Calculated properties

Calculations on C12H18N4O in P-1 with r2SCAN+rVV10 yield an energy above hull of 176 meV/atom, a cohesive energy of 4.59 eV/atom and a density of 1.35 g/cm³.
With r2SCAN+rVV10, we obtain for trigonal CoTeS in P3m1 a shear modulus of 22.8 GPa, a Young's modulus of 60.4 GPa, a Poisson ratio of 0.32, a density of 6.47 g/cm³, a hydrostatic bulk modulus of 46.4 GPa and a universal anisotropy index of 3.0.
Calculations on interstitial F in YInF6 in Fm-3m with r2SCAN with HSE06 band edges yield a transition level above valence band (+1/0) of 0.96 eV, a transition level below conduction band (+1/0) of 7.33 eV, a transition level above valence band (0/-1) of 2.73 eV and a transition level below conduction band (0/-1) of 5.56 eV.
With r2SCAN+rVV10, we obtain for La2O3-HfO2-SiO2 glass (29.9 mol% La2O3 and 23.4 mol% SiO2, balance HfO2) (remark: a learned potential made the glass) an electronic dielectric constant of 3.87 and a static dielectric constant of 20.9.
Calculations on rhombohedral Sr3YIrO6 in R-3c with DFT (r2SCAN) yield a bulk over shear modulus of 1.90, a longitudinal sound speed of 5.48 km/s, a transverse sound speed of 3.05 km/s, a mean sound speed of 3.40 km/s, a Debye temperature of 417 K and a minimum lattice thermal conductivity of 1.1 W/(m K).
With DFT (r2SCAN), we obtain for monoclinic Sr2Rh2As in C2/c a field gradient Vzz (As) of -2.44 ×10²¹ V/m², a field gradient's asymmetry (As) of 0.42, a quadrupole coupling size (As) of 18.3 MHz and a highest NQR line (As) of 9.43 MHz.
Calculations on orthorhombic Sr2Pd2Ga in Immm with DFT (r2SCAN) yield a shear modulus of 24.3 GPa, a Young's modulus of 63.3 GPa, a Poisson ratio of 0.30, a density of 6.26 g/cm³, a hydrostatic bulk modulus of 51.7 GPa and a universal anisotropy index of 0.40.
With PBEsol+DMFT, we obtain for orthorhombic Co3Pd2Ni3 in Pmmm a largest lasting moment of a d shell in the paramagnet of 1.651 μB and a largest instantaneous moment of a d shell of 1.892 μB.